vdW-DF2 gives T′-La2CuO4 (I4/mmm) a cell volume (Z = 2) of 219.8 Å³ and a volume per atom of 15.70 Å³. WC predicts that SrSiVBiO₈ (P3) has a conventional cell volume (12 atoms) of 159.2 Å³. PET-OMAD-S (machine-learned potential) predicts that Nb₂MoO₆ (P3) has a unit cell volume (Z = 2) of 201.8 Å³ and a volume per atom of 11.21 Å³. PBE+U predicts that Gd₃CuSi₂ (Pnma) has a unit cell volume (Z = 4) of 552.7 Å³. r2SCAN+rVV10 predicts that CaMg₅Cl₁₂ (C2/m) has a unit-cell volume of 826.9 Å³ and a number of atoms in the cell of 36. PET-OMat-S (machine-learned potential) gives Dy₂AuAl₆Si₄ (R3̄m) (remark: not the ground state) a unit cell volume (hexagonal axes, 39 atoms) of 768.5 Å³. GGA-PBE predicts that distrontium cerium oxide (I4/mmm) has a unit cell volume of 252.0 Å³ and a number of atoms in the cell of 14. r²SCAN predicts that LaGeAsO₆ (P312) has a cell volume (Z = 1) of 110.7 Å³. PET-OMat-S (machine-learned potential) gives CsMg₂Cd₂As₃ (P4mm) a unit-cell volume (Z = 1) of 226.4 Å³. LDA predicts that B1 rubidium hydride has a conventional cell volume (8 atoms) of 193.4 Å³. GGA-PBEsol predicts that BaMg₂P₂ (P3̄m1) has a unit cell volume of 122.4 Å³ and a number of atoms in the cell of 5. r2SCAN+rVV10 gives CrTeCl (P3m1) a unit cell volume of 146.8 Å³ and a number of atoms in the cell of 6.